First-principles data

MACE-MPA-0 (machine-learned potential) gives CuPt-ordered In2PAs [#160] a volume of the conventional unit cell (hexagonal axes) of 337.1 Å³, a number of atoms in the cell of 12 and a volume per atom of 28.09 Å³.